DFT results

| crystal | symmetry | theory | result |
|---|---|---|---|
| Cu4Pd2Y3 | C2/m | DFT (r2SCAN) | imaginary part of the interband dielectric function at 0.5 eV 47; imaginary part of the interband dielectric function at 0.75 eV 46; imaginary part of the interband dielectric function at 1 eV 42; imaginary part of the interband dielectric function at 1.25 eV 26; imaginary part of the interband dielectric function at 1.5 eV 18; imaginary part of the interband dielectric function at 2 eV 9.1 |
| Y2Ni3B6 | Cmmm | DFT (r2SCAN) | imaginary part of the interband dielectric function at 3 eV 12; imaginary part of the interband dielectric function at 5 eV 6.3 |
| PdCa2Ge | Amm2 | DFT (r2SCAN) | imaginary part of the interband dielectric function at 0.5 eV 7.5; imaginary part of the interband dielectric function at 0.75 eV 6.1; imaginary part of the interband dielectric function at 1 eV 8.3; imaginary part of the interband dielectric function at 1.25 eV 9.8; imaginary part of the interband dielectric function at 1.5 eV 17; imaginary part of the interband dielectric function at 2 eV 15 |
| AlZr2Mg | P4/mmm | DFT (r2SCAN) | imaginary part of the interband dielectric function at 0.5 eV 47; imaginary part of the interband dielectric function at 0.75 eV 32; imaginary part of the interband dielectric function at 1 eV 24; imaginary part of the interband dielectric function at 1.25 eV 25; imaginary part of the interband dielectric function at 1.5 eV 29; imaginary part of the interband dielectric function at 2 eV 20 |
| Pd9Zr2Sc | P4/mmm | DFT (r2SCAN) | imaginary part of the interband dielectric function at 3 eV 18; imaginary part of the interband dielectric function at 5 eV 8.1 |
| GaIrCu2 | P4/mmm | DFT (r2SCAN) | imaginary part of the interband dielectric function at 3 eV 14; imaginary part of the interband dielectric function at 5 eV 6.6 |
| cobalt(II) telluride | P63/mmc | DFT (r2SCAN) | imaginary part of the interband dielectric function at 3 eV 11; imaginary part of the interband dielectric function at 5 eV 12 |
| Bi3Au8Sr | P3m1 | DFT (r2SCAN) | imaginary part of the interband dielectric function at 0.5 eV 55; imaginary part of the interband dielectric function at 0.75 eV 43; imaginary part of the interband dielectric function at 1 eV 40; imaginary part of the interband dielectric function at 1.25 eV 50; imaginary part of the interband dielectric function at 1.5 eV 41; imaginary part of the interband dielectric function at 2 eV 29 |
| AuPt2Ni | P4mm | DFT (r2SCAN) | imaginary part of the interband dielectric function at 0.5 eV 105; imaginary part of the interband dielectric function at 0.75 eV 74; imaginary part of the interband dielectric function at 1 eV 52; imaginary part of the interband dielectric function at 1.25 eV 38; imaginary part of the interband dielectric function at 1.5 eV 27; imaginary part of the interband dielectric function at 2 eV 18 |
| In2PdCa8 | C2/m | DFT (r2SCAN) | imaginary part of the interband dielectric function at 3 eV 5.4; imaginary part of the interband dielectric function at 5 eV 3.6 |
| PtRh3B2 | Pm | DFT (r2SCAN) | imaginary part of the interband dielectric function at 0.5 eV 81; imaginary part of the interband dielectric function at 0.75 eV 57; imaginary part of the interband dielectric function at 1 eV 36; imaginary part of the interband dielectric function at 1.25 eV 29; imaginary part of the interband dielectric function at 1.5 eV 25; imaginary part of the interband dielectric function at 2 eV 19 |
| Bi2AgRh2Mg5 | P4/mbm | DFT (r2SCAN) | imaginary part of the interband dielectric function at 3 eV 11; imaginary part of the interband dielectric function at 5 eV 4.4 |
| PdMnNb2 | P4/mmm | DFT (r2SCAN) | imaginary part of the interband dielectric function at 3 eV 18; imaginary part of the interband dielectric function at 5 eV 11 |
| Y2Rh5AlB2 | P4/mbm | DFT (r2SCAN) | imaginary part of the interband dielectric function at 0.5 eV 66; imaginary part of the interband dielectric function at 0.75 eV 33; imaginary part of the interband dielectric function at 1 eV 23; imaginary part of the interband dielectric function at 1.25 eV 19; imaginary part of the interband dielectric function at 1.5 eV 18; imaginary part of the interband dielectric function at 2 eV 18 |
| Bi2PtLi | P-3m1 | DFT (r2SCAN) | imaginary part of the interband dielectric function at 0.5 eV 30; imaginary part of the interband dielectric function at 0.75 eV 32; imaginary part of the interband dielectric function at 1 eV 26; imaginary part of the interband dielectric function at 1.25 eV 34; imaginary part of the interband dielectric function at 1.5 eV 34; imaginary part of the interband dielectric function at 2 eV 24 |
| SnZn2Ca2 | Immm | DFT (r2SCAN) | imaginary part of the interband dielectric function at 0.5 eV 12; imaginary part of the interband dielectric function at 0.75 eV 13; imaginary part of the interband dielectric function at 1 eV 24; imaginary part of the interband dielectric function at 1.25 eV 35; imaginary part of the interband dielectric function at 1.5 eV 35; imaginary part of the interband dielectric function at 2 eV 19 |
| Ag4Ga | I4/m | DFT (r2SCAN) | imaginary part of the interband dielectric function at 0.5 eV 59; imaginary part of the interband dielectric function at 0.75 eV 63; imaginary part of the interband dielectric function at 1 eV 38; imaginary part of the interband dielectric function at 1.25 eV 17; imaginary part of the interband dielectric function at 1.5 eV 9.9; imaginary part of the interband dielectric function at 2 eV 8.2 |
| V2Mo2C3 | C2/m | DFT (r2SCAN) | imaginary part of the interband dielectric function at 0.5 eV 66; imaginary part of the interband dielectric function at 0.75 eV 54; imaginary part of the interband dielectric function at 1 eV 53; imaginary part of the interband dielectric function at 1.25 eV 37; imaginary part of the interband dielectric function at 1.5 eV 30; imaginary part of the interband dielectric function at 2 eV 21 |
| Al2ZnCu4Sc | R-3m | DFT (r2SCAN) | imaginary part of the interband dielectric function at 0.5 eV 77; imaginary part of the interband dielectric function at 0.75 eV 40; imaginary part of the interband dielectric function at 1 eV 22; imaginary part of the interband dielectric function at 1.25 eV 19; imaginary part of the interband dielectric function at 1.5 eV 15; imaginary part of the interband dielectric function at 2 eV 14 |
| BiGa2Au2 | I4/mmm | DFT (r2SCAN) | imaginary part of the interband dielectric function at 3 eV 13; imaginary part of the interband dielectric function at 5 eV 5.1 |
| Pd14TiMg | P4/mmm | DFT (r2SCAN) | imaginary part of the interband dielectric function at 3 eV 12; imaginary part of the interband dielectric function at 5 eV 5.6 |
| SrLa2YS4 | P2/m | DFT (r2SCAN) | imaginary part of the interband dielectric function at 0.5 eV 34; imaginary part of the interband dielectric function at 0.75 eV 8.1; imaginary part of the interband dielectric function at 1 eV 2.9; imaginary part of the interband dielectric function at 1.25 eV 1.7; imaginary part of the interband dielectric function at 1.5 eV 1.4; imaginary part of the interband dielectric function at 2 eV 2.1 |
| AuTe2F | Cm | r²SCAN+rVV10 | imaginary part of the interband dielectric function at 0.5 eV 0.04; imaginary part of the interband dielectric function at 0.75 eV 1.7; imaginary part of the interband dielectric function at 1 eV 10; imaginary part of the interband dielectric function at 1.25 eV 17; imaginary part of the interband dielectric function at 1.5 eV 14; imaginary part of the interband dielectric function at 2 eV 14 |
| NaClF5 | Cmcm | DFT (r2SCAN) | imaginary part of the interband dielectric function at 3 eV 0.36; imaginary part of the interband dielectric function at 5 eV 4.6 |